Calculated properties

Ga2Si2O7 (space group P2_1/c), (010) face, 14.1 Å thin film by BEEF-vdW -> surface ionization potential (IP) 8.0 eV
LaSiO3F (space group P-62c), mobile electrons by r²SCAN + spin-orbit coupling (remark: The electrons are so heavy that they may hop rather than move in bands, which the calculation assumes) -> peak relaxation-time-normalized power factor at 300 K 1.8 ×10¹⁰ W/(m K² s), peak relaxation-time-normalized power factor at 600 K 1.2 ×10¹⁰ W/(m K² s), peak relaxation-time-normalized power factor at 900 K 0.90 ×10¹⁰ W/(m K² s)
Ti3O4 (space group P4_2/mnm) by r²SCAN+U -> magnetic moment per atom 0.0 μB per atom
MgNiFe2Mo2O8 (space group C2/m) by r²SCAN+U -> atomic volume 11 Å3/atom